Simulation summary

[PBE] TiGeSi (P2): conventional cell volume (Z = 4) = 181.7 Å³
[r2SCAN] Ir2AgCu4 (R3m): unit cell volume (hexagonal axes, Z = 3) = 279.4 Å³
[r2SCAN] BeCdSe2 (Pmn21): cell volume (8 atoms) = 178.2 Å³
[PET-OMat-S (machine-learned potential)] Ni2In (P-3m1): volume of the conventional unit cell = 83.30 Å³, number of formula units Z = 2
[PBE+D3(BJ)] ReSTe (P-3m1): unit cell volume = 118.8 Å³, number of formula units Z = 2
[PBE] Bi2MnFeO6 (R3): volume of the unit cell (hexagonal axes, 30 atoms) = 369.2 Å³
[PBE] TlRbH2 (P4/mmm): unit cell volume = 85.81 Å³, number of formula units Z = 1
[HSE03] YRu2GeAs (I4mm): unit-cell volume = 173.4 Å³, number of formula units Z = 2
[r2SCAN+rVV10] SrHgBiSb (I4/mmm): unit cell volume = 476.6 Å³, number of atoms in the cell = 16
[r2SCAN] CaCoSi2 (Cmcm): cell volume V = 265.4 Å³, number of formula units Z = 4
[r2SCAN] VNbSi4 (C2/m): unit cell volume (12 atoms) = 163.8 Å³, volume per atom = 13.65 Å³
[r2SCAN+rVV10] P8Cl (C2/m): cell volume = 742.7 Å³, number of atoms in the cell = 36
[r2SCAN] Fe5Ir4 (I4/mmm): cell volume = 237.6 Å³, number of atoms in the cell = 18, volume per atom = 13.20 Å³
[r2SCAN] Nb3Ni (Pm-3n): volume of the conventional unit cell (8 atoms) = 130.3 Å³, volume per atom = 16.29 Å³
[PBEsol] Sc2V2PtCu (P4/mmm): unit cell volume (Z = 1) = 95.89 Å³
[HSE06] LaInCu2O4 (P-3m1): unit cell volume (Z = 1) = 128.4 Å³, volume per atom = 16.05 Å³